Computed values

1. ZrTaS2Te2 [P3m1]: r2SCAN+D3(BJ) cell volume V (6 atoms) 148.4 Å³
2. AgBiS [Pnma]: DFT (PBE) cell volume V 350.7 Å³, number of atoms in the cell 12, volume per atom 29.22 Å³